| crystal | space group | theory | result |
|---|---|---|---|
| Dy<sub>5</sub>Ge<sub>3</sub>C | P6<sub>3</sub>/mcm | DFT (r2SCAN) | volume of the conventional unit cell 401.6 Å³; number of formula units Z 2 |
| NaC<sub>10</sub>NF<sub>14</sub> | P-1 | DFT (r2SCAN) | volume of the conventional unit cell (52 atoms) 639.1 Å³ |
| CaCu<sub>4</sub>P<sub>2</sub> | P2/m | DFT (r2SCAN) | volume of the conventional unit cell (Z = 1) 100.0 Å³; volume per atom 14.29 Å³ |
| Zn<sub>2</sub>Al<sub>3</sub>Sb<sub>3</sub>Te<sub>2</sub> | C2 | r2SCAN+rVV10 | volume of the conventional unit cell 576.0 Å³; number of formula units Z 2 |